Q: What does a search for hops corrected in HSE06 (with a learned potential, which alone relaxed some or all structures) give for LaLuO3 (Pnma)?
A: The Em (H_i, 3D, HSE06) is 0.73 eV.